Computed values

CoPtF4 [Cmmm] by DFT-PBE (remark: doubtful: the run may have ended in a false, metastable or unconverged electronic or spin state; another spin order may be lower) → total spin moment 1.01 μB per formula unit
LuWO₄ [P2/c] by DFT-r2SCAN → net moment per formula unit 0.00 μB
D022 VAl₃ [I4/mmm] by BLYP → magnetic moment per formula unit 0.00 μB
Cd3Mn2S5 [I-4m2] by DFT-r2SCAN → net moment 0.00 μB per formula unit
SrZn₂ [P6/mmm] by DFT-r2SCAN → total spin moment 0.00 μB/formula unit
WBO₃ [R3̄c] by DFT-r2SCAN → magnetic moment 0.00 μB per formula unit
NaLaSi2O6 [C2/c] by DFT-r2SCAN → net moment 0.00 μB per formula unit
FeNbTe₂Se₂ [P6̄m2] by LDA (VWN) (remark: another spin order may be lower) → magnetic moment 1.65 μB per formula unit
CsCuMg2Se3 [P42/mmc] by DFT-HSE06 → net magnetic moment per formula unit 0.00 μB
CrSbS₃ [Pnma] by DFT-HSE06 → total magnetic moment per formula unit 3.0 μB
Tl₃TcBr₇ [Cm] by r2SCAN+rVV10 → net moment per formula unit 0.00 μB
NbVO5 [Pnma] by r2SCAN+rVV10 → magnetic moment per formula unit 0.00 μB
ZrTi₄Be₅ [P4/mmm] by DFT-r2SCAN → total spin moment 0.00 μB/formula unit
Sc₃Mg₂NiPb₃ [P6₃/mcm] by DFT-r2SCAN → magnetic moment 0.00 μB per formula unit
ScZrFe₄ [F4̄3m] by DFT-r2SCAN → magnetic moment per formula unit 6.97 μB
TmCuS₂ [Pnma] by r2SCANh (remark: 4f moments left out) → net moment 0.00 μB/formula unit